{"formula": "ZrIr", "sg": "P4/mmm", "xc": "PET-OMat-S (machine-learned potential)", "unit-cell volume [Å³]": 35.81, "number of formula units Z": 1}
{"formula": "Pb2SeTe", "sg": "R-3m", "xc": "PBE", "unit-cell volume (hexagonal axes) [Å³]": 391.7, "number of formula units Z": 3}
{"formula": "Pb2Si", "sg": "Fm-3m", "xc": "PBE", "unit cell volume [Å³]": 358.7, "number of atoms in the cell": 12}
{"formula": "Ti4ZnSi7", "sg": "I-4m2", "xc": "r²SCAN", "unit-cell volume (24 atoms) [Å³]": 343.9, "volume per atom [Å³]": 14.33}
{"formula": "YSbTe", "sg": "P4/nmm", "xc": "r²SCAN+rVV10", "unit cell volume [Å³]": 167.6, "number of atoms in the cell": 6}
{"formula": "Zn3Hg2SeTe4", "sg": "R3m", "xc": "HSE06", "unit cell volume (hexagonal axes) [Å³]": 908.8, "number of atoms in the cell": 30}
{"formula": "K2(ClF4)(HF2)", "sg": "P-1", "xc": "HSE06", "conventional cell volume [Å³]": 177.3, "number of formula units Z": 1}
{"formula": "ZrSn7O16", "sg": "P1", "xc": "PBEsol", "remark": "doubtful: the cell isn't fully relaxed", "unit-cell volume [Å³]": 265.1, "number of formula units Z": 1}